Simulation summary

Crystal	Symmetry	Case	Functional	Result
Mg3Pd2Ag3	No. 189	neutral Ag vacancy defect (Vac_{Ag}), 24-atom simulation cell	DFT-HSE06	density of electronic states g(E) within roughly 0.4 eV on either side of the Fermi level 0.272 states/eV per atom
MgZr2Rh3	Cmmm	-	DFT-r2SCAN	elastic stiffness C11 216 GPa; elastic stiffness C12 111 GPa; elastic stiffness C13 144 GPa; elastic stiffness C22 217 GPa; elastic stiffness C23 154 GPa; elastic stiffness C33 199 GPa
Lu2RuSnO7	No. 227	random-alloy phase	DFT-r2SCAN	formation enthalpy -2.60 eV per atom
YNbCo2Sb2	Pmn21	-	DFT-r2SCAN	computed band gap 1.00 eV
Zr6CoPd2	No. 189	-	DFT-r2SCAN	Zr 4d orbital occupancy per atom 3.1; mean energy of the filled zirconium 4d states measured from the Fermi level -1.71 eV; Co 3d orbital occupancy per atom 7.9; mean energy of the filled cobalt 3d states measured from the Fermi level -2.31 eV; Pd 4d orbital occupancy per atom 9.2; mean energy of the filled palladium 4d states measured from the Fermi level -3.63 eV
Bi3S5	No. 12	-	r2SCAN+rVV10	density 6.47 g/cm^3; formation energy with respect to competing phases 55 meV per atom; atomisation energy per atom 3.25 eV per atom
Ag4ZrS4	I-42m	-	DFT-r2SCAN	average volume per atom 23.2 Å^3/atom
fergusonite thulium niobate	-	free carriers (electrons)	DFT-HSE06	S (900 K, doping 1e+18 cm⁻³) -816 μV/K; S (900 K, doping 1e+19 cm⁻³) -618 μV/K; S (900 K, doping 1e+20 cm⁻³) -420 μV/K; S (900 K, doping 1e+21 cm⁻³) -226 μV/K
Cu(PF6)F	No. 74	-	DFT-r2SCAN	vibrational Helmholtz free energy at 50 K 71 meV per atom; vibrational Helmholtz free energy at 100 K 68 meV per atom; vibrational Helmholtz free energy at 200 K 56 meV per atom; vibrational Helmholtz free energy at 298 K 38 meV per atom; vibrational Helmholtz free energy at 600 K -55 meV per atom; vibrational Helmholtz free energy at 1000 K -231 meV per atom
CaSb3	P-1	-	r2SCAN+rVV10	formation enthalpy -0.53 eV per atom
C18H14AuCl2PS	No. 2	-	r2SCAN+rVV10	average volume per atom 11.7 Å^3/atom
BaSi7N10	Pc	-	DFT-r2SCAN	zz component of the Ba electric-field-gradient tensor in its principal axis system -6.13 ×10²¹ V/m²; barium electric field gradient (EFG) asymmetry parameter 0.18; abs(C_Q) for Ba 35.0 MHz; highest zero-field quadrupole resonance frequency of the Ba nuclei 17.6 MHz